Calculated properties

rhombohedral Pb4SnSe2Te3 (space group R-3m, No. 166) | r²SCAN | cell volume V (hexagonal axes) 965.1 Å³ | number of atoms in the cell 30 | volume per atom 32.17 Å³
monoclinic HfTiPt2S8 (space group P2/m, No. 10) | HSE06+D3 | volume of the conventional unit cell 242.0 Å³ | number of formula units Z 1
hexagonal Hf2CTe (space group P63/mmc, No. 194) | LDA | cell volume V (8 atoms) 133.4 Å³
AgNb2F11 (space group Ibam) | r²SCAN | unit cell volume 849.0 Å³ | number of formula units Z 4
rhombohedral Al6TeO12 (space group R-3, No. 148) | r²SCAN | cell volume V (hexagonal axes, 57 atoms) 517.0 Å³
tetragonal Bi2O2Se (bismuth oxyselenide) (space group I4/mmm, No. 139) | HSE03+SOC | unit cell volume (10 atoms) 184.8 Å³ | volume per atom 18.48 Å³
rhombohedral Cu5Ge (space group R32, No. 155) | LDA | volume of the conventional unit cell (hexagonal axes) 208.0 Å³ | number of atoms in the cell 18
NiAs-type CuSn | PBE | conventional cell volume (4 atoms) 77.49 Å³ | volume per atom 19.37 Å³